Calculated properties

Q: What does HSE06 give for Al1 Ga4 N1 P4 in P1?
A: The volume of the unit cell (10 atoms) is 180.9 Å³.

Q: What does r²SCAN give for Mn5 Si16 V3 in Fmmm?
A: The unit cell volume (96 atoms) is 1128 Å³.

Task: estimate the HSE06 result for CaTiO3 in R-3.
Answer: cell volume V (hexagonal axes, Z = 6) 363.1 Å³

Q: What does r2SCAN-L give for Fe2 Ni1 Sn1 in F-43m?
A: The volume of the unit cell is 216.4 Å³ and the number of atoms in the cell is 16.

Task: estimate the WC result for As2 Cd2 K1 Rb1 in P4mm.
Answer: unit cell volume 165.5 Å³ and number of formula units Z 1

Q: What does r²SCAN give for K1 O3 Rb1 Zr1 in C2/c?
A: The cell volume is 464.9 Å³ and the number of atoms in the cell is 24.

Task: estimate the PBE result for DyFe4Ge2 in P42/mnm.
Answer: volume of the unit cell (Z = 2) 198.4 Å³

Task: estimate the PET-OMAD-S (machine-learned potential) result for O2 Si1 in P212121.
Answer: unit-cell volume (Z = 8) 357.5 Å³ and volume per atom 14.90 Å³

Task: estimate the r²SCAN result for ScTaC2 in P63/mmc.
Answer: cell volume V 93.44 Å³ and number of formula units Z 2

Task: estimate the PBEsol result for Ce2SbO2 in I4/mmm.
Answer: unit-cell volume (Z = 2) 194.9 Å³ and volume per atom 19.49 Å³

Task: estimate the MACE-MPA-0 (machine-learned potential) result for Ti4CN3 in Cmmm.
Answer: volume of the conventional unit cell (16 atoms) 154.2 Å³

Task: estimate the PBEsol result for Po2 Rb3 Se2 Ta1 in Fmm2.
Answer: unit cell volume (32 atoms) 1282 Å³ and volume per atom 40.07 Å³

Task: estimate the PBEsol result for C1 Si4 in R-3m.
Answer: volume of the unit cell (hexagonal axes, 30 atoms) 472.2 Å³

Task: estimate the r2SCAN+rVV10 result for CaPtTe2Cl2 in P-3m1.
Answer: unit cell volume 167.9 Å³, number of atoms in the cell 6 and volume per atom 27.99 Å³

Task: estimate the PBE result for Ag6 Bi1 In1 in Pmm2.
Answer: cell volume 160.4 Å³ and number of atoms in the cell 8

Task: estimate the LDA result for CdSnBiSb in I212121.
Answer: cell volume (Z = 4) 549.2 Å³

Q: What does r²SCAN give for HfB12 in Fm-3m?
A: The unit cell volume (52 atoms) is 400.9 Å³.

Q: What does r2SCAN+rVV10 give for Br1 Cr1 Te1 in Pmmn?
A: The unit cell volume (6 atoms) is 158.4 Å³.

Task: estimate the PET-MAD-S 1.6 (machine-learned potential) result for ζ-Fe2N-type W2C.
Answer: unit cell volume (Z = 4) 149.5 Å³

Q: What does PET-OMat-S (machine-learned potential) give for Ge1 Pd1 Pt1 Si1 in Pm?
A: The unit-cell volume is 128.2 Å³ and the number of atoms in the cell is 8.

Task: estimate the PET-OMAD-S (machine-learned potential) result for Ge1 Hf1 O8 Sn2 in C2/m.
Answer: cell volume V (Z = 2) 275.8 Å³ and volume per atom 11.49 Å³

Q: What does rev-vdW-DF2 give for Au1 Br3 F1 Fe1 in P1?
A: The conventional cell volume (6 atoms) is 164.0 Å³ and the volume per atom is 27.34 Å³.

Task: estimate the r²SCAN result for As2 Cu1 Fe1 Na1 in I-4m2.
Answer: unit cell volume (Z = 2) 184.8 Å³ and volume per atom 18.48 Å³

Q: What does PBE+D3(BJ) give for Mg3ZnO4 in Pm-3m?
A: The cell volume is 76.61 Å³ and the number of formula units Z is 1.